[r²SCAN] MgZr2Ru5Si2 in P4/mbm: electric field gradient Vzz at Mg = -0.01 ×10²¹ V/m², electric field gradient Vzz at Zr = -4.82 ×10²¹ V/m², η of the EFG at Zr = 0.92, unsigned quadrupole coupling constant (QCC) of Zr = 20.5 MHz, Zr NQR frequency ν_NQR (highest line) = 5.50 MHz, electric field gradient Vzz at Si = 1.07 ×10²¹ V/m²
[r²SCAN] monoclinic O5 Te1 W1 in No. 9: electron density-of-states effective mass = 3.2 m₀, effective density of states for electrons at T = 300 K = 1.4e+20 cm⁻³, energy difference between the first and second conduction bands = 0.61 eV, effective mass (holes) = 1.5 m₀, mdh* = 1.6 m₀, 300 K effective density of valence-band states NV = 5.3e+19 cm⁻³
[r²SCAN] TiNbMoAl in P4mm, +1.8% shear strain between [001] and [110]: minimum optical phonon frequency ω_min at the Γ point (imaginary modes negative) = 156.3 cm^-1
[r²SCAN] InGaZnO4 in P2/m, Ga on Zn's site next to Sn on In's site, an ordered alloy: pairing energy for (Ga_Zn–Sn_In)[2+] formed from Ga_Zn[+] + Sn_In[+] (isolated defects minus complex) = -0.33 eV
[r²SCAN] CdZnSeS in P3m1, at 300 K: cubic anharmonic force as a percentage of the harmonic force at classical thermal displacements = 23, percentage of the inverse lifetime of heat-carrying phonons due to four-phonon collisions = 22, coherence contribution to lattice thermal conductivity in percent = 0.00
[r²SCAN] tetragonal Ag1 Al3 La1 in No. 119: absorption cross section per unit volume of a small sphere in water from 400 to 700 nm = 13 μm²/μm³, absorption cross section per unit volume of a small sphere in water from 700 to 1350 nm = 4.8 μm²/μm³
[r²SCAN] Ca5Al6O14 in Cmc21: elastic tensor component C44 = 56.6 GPa, elastic tensor component C55 = 24.9 GPa, elastic tensor component C66 = 47.3 GPa
[r2SCAN+rVV10] Sc5SnTe5 in C2/m: electronic DOS at the Fermi energy = 0.26 per eV per atom
[r²SCAN] Sr2Au6InAl in C2/m: interband contribution to ε2 at 0.5 eV = 83, interband contribution to ε2 at 0.75 eV = 41, interband contribution to ε2 at 1 eV = 33, interband contribution to ε2 at 1.25 eV = 32, interband contribution to ε2 at 1.5 eV = 20, interband contribution to ε2 at 2 eV = 13
[HSE] orthorhombic Br1 I2 Na5 O1 in No. 71: computed minimum direct band gap = 3.55 eV, computed Eg^SOC = 3.47 eV, computed min. direct gap (incl. SOC) = 3.47 eV
[r²SCAN] orthorhombic Ag4 Ca4 Sr3 in No. 71: maximum ρλ over the transport axes = 22.0 ×10⁻¹⁶ Ω m²
[r²SCAN] cubic C1 Cu2 Zr4 in No. 227: bare plasma frequency ωpl = 2.32 eV, rms electron group velocity at EF = 2.34 ×10⁵ m/s, product of resistivity and mean free path = 22.3 ×10⁻¹⁶ Ω m²
[r²SCAN] Ba4RhAuZn2 in P-6m2: resistivity ρa at T = 300 K = 73 μΩ-cm, ρc(300 K) = 67 μΩ-cm
[r2SCAN with spin–orbit coupling] orthorhombic Ba2 Bi1 Sb1 Zn1 in No. 36 (remark: The undoped crystal's own electrons and holes change the coefficient by 10 μV/K or more up to 10¹⁸ per cm³ at 300 K, up to 10¹⁹ at 600 K and up to 10¹⁹ at 900 K, and the second set's often at heavier doping and lower temperature too. Those values, of which some even have their sign reversed, hang on the gap, and on giving electrons and holes the same relaxation time. r2SCAN usually makes a gap too narrow. HSE06 gives these bands a gap of 0.25 eV): intrinsic electrical conductivity in the a direction divided by the relaxation time at 300 K = 0.046 ×10¹⁸ per Ω m s, intrinsic electrical conductivity in the a direction divided by the relaxation time at 600 K = 0.48 ×10¹⁸ per Ω m s, intrinsic electrical conductivity in the a direction divided by the relaxation time at 900 K = 1.6 ×10¹⁸ per Ω m s, conductivity-to-relaxation-time ratio (undoped, b direction, 600 K) = 0.44 ×10¹⁸ per Ω m s, conductivity-to-relaxation-time ratio (undoped, b direction, 900 K) = 1.1 ×10¹⁸ per Ω m s
[r²SCAN] tetragonal Mg2 Pt9 Y1 in No. 123, Sn-for-Mg substitution (Sn_Mg), substitution level 1/4: substitution energy E_sub = 0.74 eV
[r2SCAN with HSE06 band edges] monoclinic lithium rubidium molybdate (RbLiMoO4) in No. 9, Mg-for-Li substitution (Mg_Li) (remark: further charges may be stable): zero-phonon line for hole capture in charge state 0 = 5.22 eV, reorganisation energy λ for hole capture by a centre of charge 0 = 0.47 eV, average phonon energy for hole capture in charge state 0 = 97 meV, Huang–Rhys factor (lower bound) for hole capture in the 0 charge state = 4.8, classical barrier ΔEb for non-radiative hole capture in the 0 charge state = 12.03 eV, vertical emission energy for radiative hole capture by the 0 state = 4.75 eV